First-principles data

formula & case & method & remark & effective on-site correlation energy U at charge 0 [eV] \\
\hline
amorphous Zr$_{33.33}$O$_{66.67}$ & Br interstitial, mean over sites & HSE & this method failed its lab check; a learned potential made the glass & -1.21 \\